Computed values

compound	space group	functional	result
EuMoB2	Imma	PBE+U	unit cell volume (16 atoms) 265.3 Å³
NiAs-type molybdenum mononitride	-	LDA	cell volume 38.54 Å³; number of atoms in the cell 4
zinc blende gallium(III) phosphide	#216	GGA-PBEsol	volume of the unit cell 165.0 Å³; number of formula units Z 4
LiPaP2	I41/amd	r2SCAN+rVV10	unit cell volume (Z = 4) 357.6 Å³
ScGe₂BiSe₅	#160	LDA	cell volume V (hexagonal axes, 27 atoms) 657.5 Å³
Y₆NbS₁₂	#148	GGA-PBEsol	unit cell volume (hexagonal axes, Z = 3) 1285 Å³
RhAl	P63/mmc	PW91	volume of the unit cell (Z = 2) 57.40 Å³
TeSe₂	#5	r2SCAN+D3(BJ)+SOC	conventional cell volume (Z = 2) 174.4 Å³
Hf₂ZrSSe₅	#8	rVV10	volume of the conventional unit cell 457.6 Å³; number of formula units Z 2
ordered In₀.₅Al₀.₅P	#156	GFN1-xTB (tight binding)	cell volume V (8 atoms) 191.4 Å³
spinel cadmium ferrite	-	r2SCAN+rVV10	volume of the conventional unit cell (56 atoms) 655.2 Å³
W2Mo4CoRu3	Amm2	HSE	unit-cell volume (20 atoms) 295.7 Å³; volume per atom 14.79 Å³